Simulation summary

r²SCAN+rVV10 predicts that Ba2Sr4PbSnO2 (space group Cmmm, no. 65) has a volume of the conventional unit cell of 578.0 Å³ and a number of atoms in the cell of 20. r²SCAN gives CdZn2STe2 (space group I-4m2, no. 119) a volume of the conventional unit cell of 327.5 Å³, a number of atoms in the cell of 12 and a volume per atom of 27.29 Å³. r²SCAN gives Sr2CoRuO6 (space group C2/m, no. 12) a volume of the conventional unit cell (40 atoms) of 490.0 Å³. r²SCAN predicts that Ho2NiSi3 (space group P6/mmm, no. 191) has a volume of the conventional unit cell of 216.7 Å³, a number of formula units Z of 2 and a volume per atom of 18.06 Å³. PBEsol gives Au2Ag2Ga (space group Cmcm) a volume of the conventional unit cell of 343.8 Å³, a number of atoms in the cell of 20 and a volume per atom of 17.19 Å³. M06-SX gives B2Al2PAs3 (space group Cm, no. 8) a volume of the conventional unit cell of 276.3 Å³ and a number of formula units Z of 2. r²SCAN predicts that NbVMn6 (space group P4/mmm, no. 123) has a volume of the conventional unit cell (8 atoms) of 118.0 Å³. r²SCAN+D3(BJ) predicts that WMo2VSe8 (space group P3m1, no. 156) has a volume of the conventional unit cell (Z = 1) of 245.3 Å³. rVV10 predicts that Hf2TiSe6 (space group R-3, no. 148) has a volume of the conventional unit cell (hexagonal axes) of 667.1 Å³ and a number of formula units Z of 3. PBEsol gives MoNbAlC (space group P-6m2) a volume of the conventional unit cell of 109.5 Å³ and a number of formula units Z of 2. r²SCAN predicts that Ni2TaGa (space group Fm-3m, no. 225) has a volume of the conventional unit cell of 207.7 Å³, a number of formula units Z of 4 and a volume per atom of 12.98 Å³. r²SCAN gives CdOsO4 (space group Cmmm, no. 65) a volume of the conventional unit cell (Z = 2) of 149.4 Å³ and a volume per atom of 12.45 Å³.